Simulation summary

Calculations on Sr2Ca6RhAu (space group Fm-3m) with r2SCAN yield a bulk elastic modulus of 26 GPa.
With r2SCAN, we obtain for magnesium cyanamide (space group R-3m) a bulk elastic modulus of 106 GPa.
Calculations on rock-salt indium monotelluride with PET-OMAD-S (machine-learned potential) yield a bulk elastic modulus of 45 GPa. In the lab, InTe (Fm-3m) shows a bulk modulus of 69.7 GPa (6-coordinate).
Calculations on AlMoV6 (space group Amm2) with r2SCAN yield a bulk elastic modulus of 192 GPa.
Calculations on AgCu3Pd2 (space group Fddd) with PBEsol yield a bulk elastic modulus of 169 GPa.
Calculations on Al2La2MgO7 (space group P-42_1m) with r2SCAN yield a bulk elastic modulus of 120 GPa.
Calculations on N2Zr3 (space group Fddd) with r2SCAN+rVV10 yield a bulk elastic modulus of 196 GPa.
Calculations on chalcopyrite GaSb0.5As0.5 with r2SCAN+rVV10 yield a bulk elastic modulus of 64 GPa.
Calculations on Y2Pd2Pb (space group P4/mbm) with r2SCAN yield a bulk elastic modulus of 90 GPa.
With r2SCAN, we obtain for La3MnGaS7 (space group P63) a bulk elastic modulus of 60 GPa.
Calculations on CrSbZr (space group Pnma) with r2SCAN yield a bulk elastic modulus of 107 GPa.
With r2SCAN+rVV10, we obtain for As2La5Si2 (space group Cmce) a bulk elastic modulus of 66 GPa.
With r2SCAN+rVV10, we obtain for BaMgSe4Sr2 (space group Cmcm) a bulk elastic modulus of 42 GPa.
With PET-OMat-S (machine-learned potential), we obtain for TaMo4VC3 (space group P3m1) a bulk elastic modulus of 243 GPa.
Calculations on Ba3CsGe4N9Sc12 (space group P4/nmm) with r2SCAN yield a bulk elastic modulus of 49 GPa.
Calculations on Cu3GaZn2 (space group P4/mmm) with r2SCAN yield a bulk elastic modulus of 131 GPa.